Within DFT-r2SCAN, orthorhombic GaAu5La6 (No. 71) is found to have a La 5d contribution to N(EF) in states per eV per La atom of 0.91, a La 4f contribution to N(EF) in states per eV per La atom of 0.12, an Au 5d contribution to N(EF) in states per eV per Au atom of 0.081, a Ga 4s contribution to N(EF) in states per eV per Ga atom of 0.039 and a Ga 4p contribution to N(EF) in states per eV per Ga atom of 0.47.
Y6Pt2Zn (Immm) was studied in DFT-r2SCAN, where its Y 4d contribution to N(EF) in states per eV per Y atom equals 1.04, its Pt 5d contribution to N(EF) in states per eV per Pt atom equals 0.13 and its Zn 3d contribution to N(EF) in states per eV per Zn atom equals 0.013.
Within DFT-r2SCAN, tetragonal Pb2Tl2Hg (No. 139) is found to have a Hg 5d contribution to N(EF) in states per eV per Hg atom of 0.009, a Tl 6s contribution to N(EF) in states per eV per Tl atom of 0.061, a Tl 6p contribution to N(EF) in states per eV per Tl atom of 0.44, a Pb 6s contribution to N(EF) in states per eV per Pb atom of 0.065 and a Pb 6p contribution to N(EF) in states per eV per Pb atom of 0.31.
Within DFT-r2SCAN, rhombohedral ordered Ba0.5Ca0.5MgIn2 (No. 166) is found to have a Ba 5d contribution to N(EF) in states per eV per Ba atom of 0.44, a Ca 3d contribution to N(EF) in states per eV per Ca atom of 0.27, an In 5s contribution to N(EF) in states per eV per In atom of 0.047 and an In 5p contribution to N(EF) in states per eV per In atom of 0.28.
monoclinic V2CrTe2Se4 (No. 7) was studied in r²SCAN+rVV10, where its Cr 3d contribution to N(EF) in states per eV per Cr atom equals 0.14, its V 3d contribution to N(EF) in states per eV per V atom equals 0.54, its Te 5s contribution to N(EF) in states per eV per Te atom equals 0.003, its Te 5p contribution to N(EF) in states per eV per Te atom equals 0.28 and its Se 4p contribution to N(EF) in states per eV per Se atom equals 0.045.
rhombohedral CuPd4Mg3 (No. 166) was studied in DFT-r2SCAN, where its Pd 4d contribution to N(EF) in states per eV per Pd atom equals 0.24 and its Cu 3d contribution to N(EF) in states per eV per Cu atom equals 0.091.
Nb4GaGe (P4/mcc) was studied in DFT-r2SCAN, where its Nb 4d contribution to N(EF) in states per eV per Nb atom equals 0.83, its Ga 4s contribution to N(EF) in states per eV per Ga atom equals 0.008, its Ga 4p contribution to N(EF) in states per eV per Ga atom equals 0.076, its Ge 4s contribution to N(EF) in states per eV per Ge atom equals 0.006 and its Ge 4p contribution to N(EF) in states per eV per Ge atom equals 0.067.
tetragonal Ga4Mg4Sr (No. 137) was studied in DFT-r2SCAN, where its Sr 4d contribution to N(EF) in states per eV per Sr atom equals 0.44, its Ga 4s contribution to N(EF) in states per eV per Ga atom equals 0.066 and its Ga 4p contribution to N(EF) in states per eV per Ga atom equals 0.45.
orthorhombic RhLa2 (No. 63) was studied in DFT-r2SCAN, where its La 5d contribution to N(EF) in states per eV per La atom equals 0.98, its La 4f contribution to N(EF) in states per eV per La atom equals 0.097 and its Rh 4d contribution to N(EF) in states per eV per Rh atom equals 0.21.
Within DFT-r2SCAN, tetragonal Ru2Zr3 (No. 123) is found to have a Zr 4d contribution to N(EF) in states per eV per Zr atom of 0.38 and a Ru 4d contribution to N(EF) in states per eV per Ru atom of 0.20.
Within DFT-r2SCAN, orthorhombic Al2Ir2Ca3 (No. 57) is found to have a Ca 3d contribution to N(EF) in states per eV per Ca atom of 0.23, an Ir 5d contribution to N(EF) in states per eV per Ir atom of 0.31 and an Al 3p contribution to N(EF) in states per eV per Al atom of 0.59.
Within DFT-r2SCAN, cubic AlNi2Mg (No. 225) is found to have a Ni 3d contribution to N(EF) in states per eV per Ni atom of 0.67 and an Al 3p contribution to N(EF) in states per eV per Al atom of 0.45.
tetragonal AlAgCa2 (No. 123) was studied in DFT-r2SCAN, where its Ca 3d contribution to N(EF) in states per eV per Ca atom equals 0.52, its Ag 4d contribution to N(EF) in states per eV per Ag atom equals 0.037 and its Al 3p contribution to N(EF) in states per eV per Al atom equals 0.72.
Within DFT-r2SCAN, tetragonal Al2Rh4CrSc (No. 123) is found to have a Sc 3d contribution to N(EF) in states per eV per Sc atom of 0.078, a Cr 3d contribution to N(EF) in states per eV per Cr atom of 1.39, a Rh 4d contribution to N(EF) in states per eV per Rh atom of 0.53 and an Al 3p contribution to N(EF) in states per eV per Al atom of 0.097.
Within r²SCAN+U, BiMn2OsO8 (Cmmm) is found to have a Bi 6s contribution to N(EF) in states per eV per Bi atom of 0.087, a Bi 6p contribution to N(EF) in states per eV per Bi atom of 0.017, a Mn 3d contribution to N(EF) in states per eV per Mn atom of 0.40, an Os 5d contribution to N(EF) in states per eV per Os atom of 0.28 and an O 2p contribution to N(EF) in states per eV per O atom of 0.13.
Within DFT-r2SCAN, tetragonal GaZn2Ca3 (No. 123) is found to have a Ca 3d contribution to N(EF) in states per eV per Ca atom of 0.45, a Zn 3d contribution to N(EF) in states per eV per Zn atom of 0.004, a Ga 4s contribution to N(EF) in states per eV per Ga atom of 0.036 and a Ga 4p contribution to N(EF) in states per eV per Ga atom of 0.48.